First-principles data

## Hf<sub>2</sub>NSc (#65)
r2SCAN+SOC results
unit-cell volume (Z = 2): 141.6 Å³
volume per atom: 17.70 Å³

## C<sub>4</sub>Se<sub>6</sub> (#14)
rVV10 results
volume of the unit cell (Z = 2): 445.7 Å³

## NbNiSi (P63mc)
HSE results
cell volume V (6 atoms): 81.77 Å³

## Gd2ThO2S3 (I4mm)
r²SCAN results
unit cell volume: 322.4 Å³
number of atoms in the cell: 16

## Ge2Bi5 (P3)
r2SCAN+rVV10 results
conventional cell volume (77 atoms): 2527 Å³
volume per atom: 32.82 Å³

## As<sub>2</sub>PS<sub>3</sub>Sc<sub>6</sub> (#12)
GGA-PBEsol results
unit-cell volume: 436.2 Å³
number of formula units Z: 2

## arsenopyrite-type AsOsS
GGA-PBEsol results
unit cell volume (12 atoms): 194.6 Å³
volume per atom: 16.22 Å³

## CdCu<sub>3</sub>O<sub>4</sub> (#156)
GGA-PBE results
conventional cell volume (8 atoms): 103.0 Å³

## orthorhombic GeS2 (Fdd2)
LDA results
cell volume V: 1717 Å³
number of formula units Z: 24

## C<sub>7</sub>H<sub>10</sub>Se<sub>5</sub> (#1)
r2SCAN+rVV10 results
conventional cell volume (Z = 1): 283.8 Å³

## Dy3Ni4P4 (Pmmm)
GGA-PBE results
unit cell volume: 170.7 Å³
number of formula units Z: 1

## BiClSe (#11)
rev-vdW-DF2 results
volume of the unit cell (Z = 2): 179.2 Å³

## Ge2Sc2Te5 (P-3m1)
rVV10 results
conventional cell volume (Z = 1): 267.8 Å³

## Cu<sub>2</sub>NiSn (#38)
SOGGA results
unit-cell volume (Z = 4): 210.2 Å³

## Zr2PtSb4 (P-4m2)
r2SCAN+rVV10 results
conventional cell volume (7 atoms): 162.5 Å³

## gamma-Ge<sub>3</sub>N<sub>4</sub> (#227)
MACE-MPA-0 (machine-learned potential) results
volume of the conventional unit cell (56 atoms): 576.4 Å³

## KMnSe<sub>2</sub> (#119)
r²SCAN results
conventional cell volume (Z = 2): 213.8 Å³

## InLiPdTi (#216)
PET-OMAD-S (machine-learned potential) results
unit cell volume (Z = 4): 249.9 Å³

## Zn3MnSe4 (P-43m)
r2SCAN+rVV10 results
unit cell volume: 184.5 Å³
number of formula units Z: 1
volume per atom: 23.06 Å³

## Ho<sub>2</sub>Pt (#62)
r²SCAN results
cell volume (12 atoms): 291.2 Å³

## AlCuS<sub>4</sub>Zn<sub>2</sub> (#121)
r²SCAN results
unit cell volume (Z = 2): 303.4 Å³
volume per atom: 18.96 Å³

## AuCuZn (#156)
HSEsol results
conventional cell volume: 42.21 Å³
number of atoms in the cell: 3

## Al<sub>2</sub>Hg (#225)
GGA-PBEsol results
volume of the conventional unit cell: 244.6 Å³
number of atoms in the cell: 12

## Cl<sub>9</sub>Mn<sub>5</sub>Te (#18)
r²SCAN results
unit-cell volume: 1375 Å³
number of atoms in the cell: 60
volume per atom: 22.91 Å³

## Ge<sub>2</sub>MgO<sub>5</sub> (#63)
HSE results
unit-cell volume: 337.0 Å³
number of atoms in the cell: 32

## K3S2O (P3)
GGA-PBE results
volume of the unit cell: 326.6 Å³
number of atoms in the cell: 12

## cubic CrN
SCAN results
remark: not the ground state; doubtful
cell volume (8 atoms): 73.40 Å³
volume per atom: 9.175 Å³

## AsIn
GGA-PBE results
unit cell volume (8 atoms): 236.7 Å³
volume per atom: 29.59 Å³

## Bi3Se4 (R-3m)
r2SCAN+D3(BJ) results
unit cell volume (hexagonal axes, Z = 3): 610.6 Å³

## As<sub>2</sub>Ta (#12)
r²SCAN results
conventional cell volume (Z = 4): 217.0 Å³

## SrTeO2F4 (P21/m)
r²SCAN results
unit cell volume: 268.3 Å³
number of formula units Z: 2
volume per atom: 16.77 Å³

## SiSn (#166)
r²SCAN results
unit cell volume (hexagonal axes): 325.3 Å³
number of formula units Z: 6
volume per atom: 27.11 Å³